| Formula | Symmetry | System | Method | Result |
|---|---|---|---|---|
| Heusler TiCu$_2$Al | - | biaxial ε$_∥$ = -1%, (110) plane | GGA-PBEsol | minimum optical phonon frequency ω$_{min}$ at the Γ point (imaginary modes negative) 140.9 cm^-1 |
| Zr4SnSe5Te5 | P3m1 | neutral Se vacancy (site 2 of 5), 45-atom cell, from the pure elements | r2SCAN+D3(BJ)-ATM | E$_{form}$ 3.42 eV |
| KNaTeCl$_6$ | P312, #149 | - | r2SCAN+rVV10 | magnitude of the Na quadrupole coupling constant 0.602 MHz; Na NQR frequency ν$_{NQR}$ (highest line) 0.301 MHz; electric field gradient V$_{zz}$ at Te 0.086 ×10²¹ V/m²; tellurium electric field gradient (EFG) asymmetry parameter 0.00; electric field gradient V$_{zz}$ at Cl 16.9 ×10²¹ V/m²; chlorine electric field gradient (EFG) asymmetry parameter 0.13 |
| Y4Ru3 | I-43m | - | r²SCAN | Y 4d orbital occupancy per atom 2.0; normalized first moment of the occupied Y 4d projected density of states about E$_F$ -1.91 eV; Ru 4d orbital occupancy per atom 7.6; normalized first moment of the occupied Ru 4d projected density of states about E$_F$ -1.69 eV |
| Hf$_5$MnZn$_4$ | P4/mmm, #123 | - | r²SCAN | plasma frequency 2.52 eV; rms band velocity at the Fermi level 3.72 ×10⁵ m/s; ρ$_{0λ}$ product 30.5 ×10⁻¹⁶ Ω m²; minimum plasma frequency 1.28 eV; Drude plasma energy (maximum over directions) 2.96 eV; ρ$_{0λ}$ along the best axis 22.6 ×10⁻¹⁶ Ω m² |
| K$_2$SnAs$_2$S$_6$ | P-3, #147 | - | r2SCAN+rVV10 | F$_{vib}$(50 K) 34 meV/atom; F$_{vib}$(100 K) 29 meV/atom; F$_{vib}$(200 K) 10 meV/atom; F$_{vib}$(298 K) -20 meV/atom; F$_{vib}$(600 K) -155 meV/atom; F$_{vib}$(1000 K) -391 meV/atom |
| F-43m ZnS(100) on Fm-3m MnSe(100) | - | - | r2SCAN+rVV10 with HSE06 band edges | valence band offset E$_v$(ZnS) − E$_v$(MnSe) -1.12 eV; conduction band offset E$_c$(ZnS) − E$_c$(MnSe) 0.09 eV |
| CN | Pnnm | - | r²SCAN | electron polaron coupling constant α 0.522; polaron binding energy for electrons 72 meV; hole Fröhlich parameter α$_h$ 0.357; hole polaron binding energy 49 meV; hole effective mass including the polaron correction 0.67 m_e |